DFT results

At the r2SCAN level, Dy₂PdZn₁₆ in R3m, No. 160 shows a formation energy of -0.33 eV per atom. At the r2SCAN level, La4Y3Mg in P4/mmm shows a formation energy of -0.01 eV per atom. According to r2SCAN, CuIn₂AsTe₂ in I4̄m2, No. 119 has a formation energy of -0.38 eV per atom. According to r2SCAN+rVV10, CsCu2I3 in Cmcm has a formation energy of -0.73 eV per atom. At the r2SCAN level, Sr₄IrPd in C2/c, No. 15 shows a formation energy of -0.28 eV per atom. According to SevenNet-l3i5 (machine-learned potential), ordered CdSe₀.₈Te₀.₂ in I4/m, No. 87 has a formation energy of -0.44 eV per atom. At the rVV10 level, manganese orthosilicate olivine shows a formation energy of -2.06 eV per atom. In the lab, Mn2SiO4 (Pnma) shows a formation enthalpy of -1730.5 kJ/mol (298 K). At the HSE06 level, CuInSiTe4 in I-4 shows a formation energy of -0.29 eV per atom. According to r2SCAN+rVV10, C14H10HgN6S2 in C2/c has a formation energy of 0.13 eV per atom. According to r2SCAN, YZr₃ in Pmmn, No. 59 has a formation energy of 0.08 eV per atom. At the r2SCAN level, Th2C3 in I-43d shows a formation energy of -0.38 eV per atom. At the TPSS level, CsCd4As3 in P4/mmm (remark: doubtful: it includes the strain energy of another functional's geometry) shows a formation energy of -0.24 eV per atom. According to HSE06, SrLa₂Al₂Ge₄ in P1̄, No. 2 (P1̄ ordering) (remark: doubtful: it includes the strain energy of another functional's geometry) has a formation energy of -0.65 eV per atom. At the PBEsol level, Au₄AgPd in C2/m, No. 12 shows a formation energy of -0.08 eV per atom. At the r2SCAN level, Fe₂IrPt in I4/mmm, No. 139 shows a formation energy of -0.27 eV per atom. At the r2SCAN level, LiIrNiGa in F4̄3m, No. 216 shows a formation energy of -0.40 eV per atom.